Calculations on Cr2O5 (space group Cmcm, #63) with r2SCAN+U+rVV10 yield a ΔE_hull of 142 meV/atom and a crystal density of 3.16 g/cm³.

With r2SCAN+U, we obtain for Mo2La2O7 (space group Pnnm, #58) a distance between the nearest molybdenum and oxygen atoms of 1.98 Å and a distance between the nearest lanthanum and oxygen atoms of 2.34 Å.

Calculations on In2Y6C (space group Fm-3m, #225) with DFT (r2SCAN) yield an elastic tensor component C11 of 108 GPa, an elastic tensor component C12 of 36.4 GPa and an elastic tensor component C44 of 50.4 GPa.

Calculations on Ir4La2Ge3Sb (space group P-4m2, #115) with DFT (r2SCAN) yield a plasma energy of 3.55 eV, an RMS Fermi velocity of 5.17 ×10⁵ m/s, a bulk resistivity × electron mean free path of 20.5 ×10⁻¹⁶ Ω m², a ħω_p,min of 1.41 eV, a plasma frequency along the direction where it is highest of 4.23 eV and a product of bulk resistivity and mean free path (ρ_0λ) along the optimal axis of 14.5 ×10⁻¹⁶ Ω m².

With r2SCAN+rVV10, we obtain for NbK3O2S2 (space group Fmm2, #42) a m_h* along b of 0.93 mₑ, a m_h* (∥ c) of 0.95 mₑ and a m_h* along a of 20 mₑ.

With r2SCAN+U, we obtain for Ba2MnNbO6 (space group Pnma) a n(O 2p) per atom summed over filled states of 5.1 and an occupied O 2p band centre relative to the VBM of -2.80 eV.

Calculations on Pb7S5Se2 (space group R-3m, #166) with SCAN+rVV10 (remark: doubtful: it includes the strain energy of another functional's geometry) yield an enthalpy of formation of -0.60 eV per atom.

Calculations on Ni2Tc(012) surface (space group Immm, #71) (no spin) with DFT (r2SCAN) yield a surface energy σ of 2.79 J/m2.

With r2SCAN+rVV10, we obtain for ordered CsBr0.2Cl0.8 (space group I4/m, #87) a shear modulus G of 6.1 GPa, a modulus of elasticity in tension of 16.2 GPa, a lateral contraction ratio ν of 0.33, a crystal density of 3.45 g/cm³, a bulk modulus B of 15.6 GPa and an elastic anisotropy index Aᵁ of 6.3.

With hybrid DFT (HSE06), we obtain for Ga7BiSi8O28 (space group P1, #1) a theoretical band gap of 4.92 eV.

With r2SCAN+rVV10 shifted to the HSE06 gap, we obtain for Bi2LaRb3S6 (space group C2/m, #12) a direct absorption onset at α = 1 μm⁻¹ of 3.33 eV, a theoretical onset–gap separation (E_onset − E_gap) of 0.40 eV, a direct absorption onset at α = 10 μm⁻¹ of 3.40 eV, an absorption coefficient at 589 nm from direct transitions of 0.00 per μm and a maximum theoretical PV efficiency for a 0.5-micrometer-thick absorber (direct absorption only) of 2.1 %.

With r2SCAN+rVV10, we obtain for ClF (space group P21/c, #14) an electron effective mass m* of 0.90 mₑ.

With DFT (r2SCAN), we obtain for Zn2Pd2La4BC (space group I4/mmm, #139) (+2.4% uniaxial strain along [100], other dimensions held) a DOS within ~0.2 eV of E_F of 0.590 states/eV per atom, a strain energy of 4.042 meV/atom and a uniaxial stress σ (positive in tension) of 2.251 GPa.

Calculations on In2NiY(001) surface (space group Cmcm, #63) (terminated by In over YNi) with DFT (r2SCAN) yield a change in distance of the outermost In atoms from the slab midplane on relaxation of -0.04 Å.

Calculations on MnCuCs2Br6 (space group P4/nmm, #129) with r2SCAN+U+rVV10 yield an effective density of states in the valence band at 300 K of 3.3e+19 cm^-3, an E(VB) − E(VB−1) in the spin channel of the valence-band maximum of 0.41 eV and an energy separation between the spin-up and spin-down valence-band maxima of 0.47 eV.

With DFT (r2SCAN), we obtain for manganese diffusing interstitially in InP (2+ charge state, unpaired electrons: 5) a barrier to long-range migration in three dimensions of 1.00 eV.